Calculated properties

crystal  space group  functional  X-ray linear dichroism (XLD) at the fluorine K edge [Mb]  energy of the first F K-edge peak below the conduction band minimum (BSE) [eV]
Hg3SiS2F6  P-3m1  BSE on r2SCAN  0.311  -0.1